- LaLiSTe (space group R-3m, No. 166): HSE12s cell volume V (hexagonal axes) 664.5 Å³, number of atoms in the cell 24
- SnCu (space group P6/mmm, No. 191): r²SCAN cell volume V 114.7 Å³, number of formula units Z 3, volume per atom 19.12 Å³
- MgLu<sub>2</sub>HfO<sub>6</sub> (space group R-3, No. 148): PBEsol cell volume V (hexagonal axes) 371.8 Å³, number of atoms in the cell 30
- Sr<sub>3</sub>N<sub>2</sub> (strontium nitride) (space group Ia-3, No. 206): r²SCANh cell volume V 1836 Å³, number of atoms in the cell 80, volume per atom 22.95 Å³
- Tl<sub>2</sub>HgTe<sub>2</sub> (space group Pbam, No. 55): r²SCANh cell volume V (Z = 2) 371.8 Å³
- ScCrMn (space group Amm2, No. 38): PBEsol cell volume V (24 atoms) 331.9 Å³
- CuIn<sub>2</sub>Ge<sub>2</sub>N<sub>5</sub> (space group R-3m, No. 166): r²SCAN cell volume V (hexagonal axes, Z = 3) 374.1 Å³
- Y<sub>2</sub>Zr<sub>2</sub>BiSb (space group Cmmm, No. 65): r²SCAN cell volume V (24 atoms) 623.5 Å³, volume per atom 25.98 Å³
- ZnSnSb<sub>2</sub> (zinc tin antimonide) (space group I-42d, No. 122): PET-OMat-S+D3(BJ) (machine-learned potential) cell volume V (16 atoms) 501.7 Å³
- SrFeTeO<sub>6</sub> (space group C2, No. 5): r²SCAN+U cell volume V 247.1 Å³, number of atoms in the cell 18, volume per atom 13.73 Å³
- BaMn2O3 (space group Cmmm): PBE cell volume V (Z = 2) 191.5 Å³
- Mg<sub>2</sub>Zr<sub>4</sub>VN<sub>8</sub> (space group I4/mmm, No. 139): r²SCAN cell volume V 351.9 Å³, number of formula units Z 2
- L12 Ni<sub>3</sub>Ge: AM05 cell volume V 43.88 Å³, number of formula units Z 1
- Hf<sub>3</sub>TiCN<sub>3</sub> (space group P4mm, No. 99): r²SCAN cell volume V 91.13 Å³, number of formula units Z 1, volume per atom 11.39 Å³
- V<sub>3</sub>Mn<sub>4</sub>Si (space group R-3m, No. 166): r²SCAN (remark: doubtful) cell volume V (hexagonal axes, 24 atoms) 278.3 Å³, volume per atom 11.59 Å³
- cubic cesium lead bromide (space group Pm-3m, No. 221): PET-OMAD-S (machine-learned potential) cell volume V 202.6 Å³, number of atoms in the cell 5, volume per atom 40.51 Å³